DFT results

PBEsol predicts that trigonal Cd2Hg4S3Te3 (P3m1) has a unit-cell volume of 355.4 Å³, a number of formula units Z of 1 and a volume per atom of 29.62 Å³.

optB88-vdW gives trigonal SnIn4Se7 (P-3m1) a unit-cell volume (12 atoms) of 325.4 Å³.

r²SCAN+rVV10 predicts that orthorhombic SmSF (Cmme) has a unit-cell volume (12 atoms) of 274.1 Å³ and a volume per atom of 22.84 Å³.

r²SCAN predicts that orthorhombic HfZr2Ru4Ge2Si2 (Immm) has a unit-cell volume (22 atoms) of 350.5 Å³.

rev-vdW-DF2 gives lawsonite (CaAl2Si2O7(OH)2·H2O) (Cmcm) a unit-cell volume of 683.2 Å³, a number of atoms in the cell of 76 and a volume per atom of 8.990 Å³.

r²SCAN predicts that PmBiO3 (Cm) has a unit-cell volume (Z = 6) of 507.3 Å³.

r²SCAN gives monoclinic Pd4CuIn (C2/m) a unit-cell volume of 181.6 Å³ and a number of atoms in the cell of 12.

vdW-DF-cx gives trigonal Ba2MgI6 (P-3) a unit-cell volume (Z = 1) of 336.2 Å³ and a volume per atom of 37.36 Å³.

optB86b-vdW gives tetragonal TmNi2B2C (I4/mmm) a unit-cell volume of 126.6 Å³ and a number of atoms in the cell of 12.

r²SCAN+rVV10 gives tetragonal GeS2 (I-42d) a unit-cell volume (36 atoms) of 880.6 Å³ and a volume per atom of 24.46 Å³.

TPSS gives trigonal ordered CdS0.75Se0.25 (P3m1) a unit-cell volume (8 atoms) of 216.0 Å³ and a volume per atom of 27.01 Å³.

HSE06 gives tetragonal Si13C (I-4m2) a unit-cell volume (Z = 2) of 517.6 Å³.

r²SCAN gives CaMg2La (Fm-3m) a unit-cell volume of 502.6 Å³ and a number of atoms in the cell of 16.

r²SCAN gives orthorhombic MoCo (Pmma) a unit-cell volume (4 atoms) of 50.56 Å³.

PBEsol gives tetragonal ordered Hf0.75Ti0.25S2 (I-42m) a unit-cell volume of 467.8 Å³ and a number of atoms in the cell of 24.

r²SCAN predicts that orthorhombic CuCd2ScTe4 (Ama2) has a unit-cell volume (Z = 4) of 1050 Å³.

r²SCAN predicts that monoclinic Na4GaI2Cl3 (Cm) has a unit-cell volume (Z = 2) of 551.8 Å³.

MACE-MPA-0 (machine-learned potential) predicts that La5Ag4Cd (P4/mmm) has a unit-cell volume (Z = 1) of 285.9 Å³.

PBE predicts that Zr2GeSn (P3m1) (remark: doubtful) has a unit-cell volume of 192.7 Å³ and a number of atoms in the cell of 8.

rev-vdW-DF2 gives Bi8Te3SeS2 (Pm) a unit-cell volume of 446.5 Å³ and a number of formula units Z of 1.

r²SCAN+rVV10 gives rhombohedral Ge2ScSbTe5 (R3m) a unit-cell volume (hexagonal axes, 27 atoms) of 805.4 Å³ and a volume per atom of 29.83 Å³.

PBEsol predicts that trigonal BaSr3Ir2O9 (P-3m1) has a unit-cell volume (Z = 1) of 229.3 Å³.

r²SCAN gives Mg6Ag10Ga (P-31m) a unit-cell volume of 308.0 Å³ and a number of atoms in the cell of 17.

AM05 predicts that trigonal Y2AuCuGe2 (P3m1) has a unit-cell volume (6 atoms) of 115.9 Å³.

r²SCAN+SOC gives orthorhombic AuCuZn2 (Pmmn) a unit-cell volume (8 atoms) of 112.3 Å³.

r²SCAN+rVV10 predicts that Ga2Sn2O3 (P2/m) has a unit-cell volume of 663.6 Å³ and a number of atoms in the cell of 42.

r²SCAN predicts that monoclinic Ag3HfF9 (Cc) has a unit-cell volume (52 atoms) of 718.1 Å³.

PW91 gives A15 Nb3Sn (Pm-3n) a unit-cell volume (8 atoms) of 151.7 Å³.

HSE06 predicts that rhombohedral In4AlPSb4 (R3m) has a unit-cell volume (hexagonal axes, 30 atoms) of 958.5 Å³.

optB88-vdW gives rhombohedral Zr3CP (R3c) a unit-cell volume (hexagonal axes, 30 atoms) of 540.7 Å³.

r²SCAN predicts that rock-salt NaH has a unit-cell volume of 110.2 Å³, a number of formula units Z of 4 and a volume per atom of 13.78 Å³.

PBEsol predicts that rhombohedral Hf2Mo3 (R-3m) has a unit-cell volume (hexagonal axes, 15 atoms) of 257.6 Å³.